Calculated properties

Calculations on Nb2Ta2S7Te in Pm with rVV10 yield a unit cell volume (12 atoms) of 255.2 Å³.
Calculations on RbCdP in P-6m2, #187 with HSEsol yield a unit cell volume (Z = 1) of 88.14 Å³.
With DFT-r2SCAN, we obtain for MgCdZnHgS$_4$ in I-4, #82 a unit cell volume of 371.8 Å³, a number of atoms in the cell of 16 and a volume per atom of 23.24 Å³.
Calculations on hcp Pb with PET-OMAD-S (machine-learned potential) yield a unit cell volume (2 atoms) of 60.00 Å³ and a volume per atom of 30.00 Å³.
Calculations on Mg$_2$Zn$_2$SiGeO$_8$ in Imm2, #44 with DFT-PBE yield a unit cell volume of 286.2 Å³ and a number of formula units Z of 2.
Calculations on NiSO$_4$ in P2$_1$/m, #11 with r2SCAN+U+rVV10 yield a unit cell volume of 137.2 Å³ and a number of formula units Z of 2.
With GFN1-xTB (tight binding), we obtain for PbSe in Cmcm, #63 a unit cell volume of 209.3 Å³ and a number of atoms in the cell of 8.
With HISS, we obtain for Rb4SnGe3Sb2Bi2 in Cm a unit cell volume of 863.6 Å³, a number of atoms in the cell of 24 and a volume per atom of 35.98 Å³.